Simulation summary

We ran HSE06 with spin–orbit coupling on electrons in orthorhombic potassium yttrium borohydride (KY(BH<sub>4</sub>)<sub>4</sub>) (#63) and found that its Seebeck coefficient S at T = 600 K and doping concentration 1e+18 cm⁻³ is -669 uV/K, its Seebeck coefficient S at T = 600 K and doping concentration 1e+19 cm⁻³ is -471 uV/K, its Seebeck coefficient S at T = 600 K and doping concentration 1e+20 cm⁻³ is -276 uV/K and its Seebeck coefficient S at T = 600 K and doping concentration 1e+21 cm⁻³ is -102 uV/K.
We ran rev-vdW-DF2 on trigonal Ti<sub>2</sub>SnS<sub>6</sub> (#162) and found that its calculated energy gap is 0.00 eV.
When holes in Pt5GaP (P4/mmm) is calculated with r2SCAN with spin–orbit coupling (remark: The undoped crystal's own electrons and holes change the coefficient by 10 μV/K or more up to 10²⁰ per cm³ at 300 K, up to 10²¹ at 600 K and up to 10²¹ at 900 K, and the second set's often at heavier doping and lower temperature too. Those values, of which some even have their sign reversed, hang on the overlap, and on giving electrons and holes the same relaxation time. r2SCAN can close a real gap. HSE06 gives these bands no gap), the Seebeck coefficient S at T = 900 K and doping concentration 1e+18 cm⁻³ is -3 uV/K, the Seebeck coefficient S at T = 900 K and doping concentration 1e+19 cm⁻³ is -3 uV/K, the Seebeck coefficient S at T = 900 K and doping concentration 1e+20 cm⁻³ is -2 uV/K and the Seebeck coefficient S at T = 900 K and doping concentration 1e+21 cm⁻³ is 7 uV/K.
We ran DFT (r2SCAN) on the (001) surface plane of tetragonal Y<sub>3</sub>HfGa<sub>12</sub> (#123) and found that its γ<sub>surf</sub> is 1.05 J m-2.